Simulation summary

B2NAs (R3m, no. 160), lattice parameters set to B2NP values / r2SCAN / lowest zone-center optical phonon frequency (negative if imaginary): 122.2 cm⁻¹
Sr2YS3 (P-3m1, no. 164) / PET-OMat-S (machine-learned potential) / lowest zone-center optical phonon frequency (negative if imaginary): 97.46 cm⁻¹
Sr2Mg2Pt2Si3Ge (C2, no. 5) / PBEsol / lowest zone-center optical phonon frequency (negative if imaginary): 76.48 cm⁻¹
LaGaSeS (Pm, no. 6) / HSE06 / lowest zone-center optical phonon frequency (negative if imaginary): 87.80 cm⁻¹
Hf2N2Se (P6_3/mmc, no. 194) / PET-OMat-S (machine-learned potential) / lowest zone-center optical phonon frequency (negative if imaginary): 52.13 cm⁻¹ / mean phonon thermal conductivity κ_ph at a temperature of 300 K: 16.73 W m-1 K-1 / 300 K lattice thermal conductivity (LTC) transverse to the c axis: 20.89 W m-1 K-1 / lattice thermal conductivity parallel to c (300 K): 8.399 W m-1 K-1 / isotropic average of the lattice thermal conductivity tensor at 300 K in the absence of isotopic disorder: 18.14 W m-1 K-1
LiFe2Si (Fm-3m, no. 225) / MACE-MPA-0 (machine-learned potential) / lowest zone-center optical phonon frequency (negative if imaginary): 132.8 cm⁻¹
SO2 (P1, no. 1) / r2SCAN+D3(BJ) / lowest zone-center optical phonon frequency (negative if imaginary): 55.95 cm⁻¹
CdNiSnSe4 (I-4, no. 82) / r2SCAN (remark: not the ground state; doubtful: the run may have ended in a false, metastable or unconverged electronic or spin state) / lowest zone-center optical phonon frequency (negative if imaginary): -666.5 cm⁻¹
Sr2SBr2 (R-3m, no. 166) / r2SCAN+D3(BJ) / lowest zone-center optical phonon frequency (negative if imaginary): 57.65 cm⁻¹
W3MoSe8 (P-6m2, no. 187) / rVV10 / lowest zone-center optical phonon frequency (negative if imaginary): 14.62 cm⁻¹
TaPt3Zn2 (P4/mmm, no. 123), lattice parameters set to VPt3Zn2 values / r2SCAN / lowest zone-center optical phonon frequency (negative if imaginary): 66.00 cm⁻¹
TlSe-type InGaTe2 (I4/mcm) / r2SCAN (remark: doubtful: differences from other cells or methods may come from unequal k-meshes, smearings or other settings) / lowest zone-center optical phonon frequency (negative if imaginary): -47.76 cm⁻¹